Computed values

With r²SCAN, we obtain for AlScB4 (space group Pbam) an energy above the ground-state hull of 0.0 meV/atom, an atomisation energy per atom of 5.93 eV per atom, a Fermi-level density of states of 0.16 per eV per atom, a band-structure Sommerfeld coefficient γ_band of 2.22 mJ/(mol K²) and a calculated density of 3.41 g/cm3.

With r²SCAN, we obtain for Ca5Sr6Ba (space group Immm) an energy above the ground-state hull of 35 meV/atom, an atomisation energy per atom of 1.91 eV per atom, a Fermi-level density of states of 1.10 per eV per atom, a band-structure Sommerfeld coefficient γ_band of 31.1 mJ/(mol K²) and a calculated density of 2.32 g/cm3.